YCr(BO3)2 [R-3] by r²SCAN+U → unit cell volume (hexagonal axes, 30 atoms) 305.7 Å³
α-CsCl by PBE0 → unit cell volume (2 atoms) 72.44 Å³, volume per atom 36.22 Å³